Computed values

r²SCAN predicts that Si5O4Se6 (#20) has a volume of the unit cell (Z = 4) of 1709 Å³.
PBE+D2 predicts that NbLi3Te4 (#215) has a volume of the unit cell (Z = 1) of 261.7 Å³.
r²SCAN gives Pd3NiSi2Ge2 (Pm) a volume of the unit cell (8 atoms) of 118.2 Å³.
r2SCAN+D3(BJ) predicts that MoTiS4 (#6) has a volume of the unit cell (Z = 1) of 109.3 Å³.
PBE0 gives rock-salt BaO (Fm-3m) a volume of the unit cell (Z = 4) of 169.2 Å³ and a volume per atom of 21.15 Å³.
PBEsol predicts that SnHfCaBaO6 (#216) has a volume of the unit cell of 548.9 Å³, a number of formula units Z of 4 and a volume per atom of 13.72 Å³.
optB88-vdW gives Ba2N2C2S2ICl (#6) a volume of the unit cell (10 atoms) of 253.4 Å³.
r2SCAN+rVV10 gives Zn3Ba2P2O2 (#139) a volume of the unit cell (18 atoms) of 326.2 Å³ and a volume per atom of 18.12 Å³.
revTPSS gives CdDyCsSe3 (#63) a volume of the unit cell (24 atoms) of 760.1 Å³.
r²SCAN predicts that AuIr5Cr2 (#139) has a volume of the unit cell (16 atoms) of 227.6 Å³.
PBE gives BiLiGe2P4 (#82) a volume of the unit cell of 377.6 Å³ and a number of atoms in the cell of 16.
r²SCAN predicts that CoRbS2 (#63) has a volume of the unit cell (16 atoms) of 394.1 Å³.
EAM (force field) predicts that NiTa8 (#139) has a volume of the unit cell (18 atoms) of 310.6 Å³.
r²SCAN gives B2NP (#156) a volume of the unit cell of 35.17 Å³ and a number of atoms in the cell of 4.
r2SCAN+rVV10 predicts that Mn2ZnSiS5 (#31) has a volume of the unit cell of 1395 Å³ and a number of atoms in the cell of 72.
PBE predicts that HgCuNaI4 (#16) has a volume of the unit cell (Z = 1) of 290.8 Å³.